Nb₃Co₂PdSi₃ (P3m1, no. 156) by MS1 → density of electronic states g(E) within roughly 0.2 eV on either side of the Fermi level 0.423 states/eV per atom
LaF₂Cl (R3̄m, no. 166) by HSE06+D3 → lowest q = 0 optical phonon frequency ν_opt (minus sign if imaginary) 51.30 cm-1
(1̄12) SrRh₂(P₂O₇)₂ surface (P1̄, no. 2), O-terminated, with half a layer of O and O beneath, from the bulk band edges by r²SCAN → conduction band minimum below the vacuum level 4.94 eV
SrAg₂Zn₃ (P6/mmm, no. 191) by r²SCAN → interband ε2 at 0.5 eV 59, interband ε2 at 0.75 eV 36, interband ε2 at 1 eV 26, interband ε2 at 1.25 eV 18, interband ε2 at 1.5 eV 12, interband ε2 at 2 eV 11
AgLa₂C₃O₉F (P6̄m2, no. 187) by EV93 (remark: doubtful) → hole eff. mass (directional harmonic avg.) 2.122 m_0
Ti3N2Cl2 (R-3m), double counting: following, bands: r2scan, kelvin: 600, wavelength: 633 by r2SCAN+DMFT at 600 K with no U on the anions → band gap in the paramagnetic state (DMFT optics) 0.0 eV, reflectivity at 633 nm (DMFT) 55 %, optical absorption coefficient α at λ = 633 nm (DMFT) 52.9 per μm, DMFT optical conductivity integrated up to 0.5 eV, normalized to the band-structure value 92 %, α_sol (flat metal surface, DMFT) 46 %, light transmittance τv (10 nm film, DMFT) 52 %
Lu3Mg2CrS8 (R-3m) by r²SCAN → ΔE to next VB (same spin) 0.00 eV
La2Al17 (R-3m) by r²SCAN → R at λ = 450 nm 79 %, R at λ = 550 nm 81 %, R at λ = 633 nm 82 %, R at λ = 650 nm 82 %